[DFT-HSE06] Ca2AlTaO6 [I4/m]: ion-clamped dielectric constant = 3.82, index of refraction = 1.95, linear birefringence = 0.022, reflectance R (hν < E_g) = 0.104, electronic part of the polarisability (α_el) = 12.8 Å³ per formula unit
[DFT-r2SCAN] Pt8Ag [I4/mmm]: theoretical band gap including spin-orbit coupling = 0.00 eV
[DFT-r2SCAN] Mg3BN3 [P63/mmc]: shear modulus G = 41.4 GPa, elastic modulus = 110 GPa, Poisson's ratio = 0.33, density ρ = 2.41 g/cc, modulus of hydrostatic compression = 108 GPa, universal anisotropy index (5G_V/G_R + K_V/K_R − 6) = 0.75 [measured: density = 2.4 g/cm³ (hexagonal, Mg3BN3(I), low-pressure phase, calculated from lattice parameters)]
[DFT-r2SCAN] CaYAu3 [Cmcm]: density of states at the Fermi level = 0.63 per eV per atom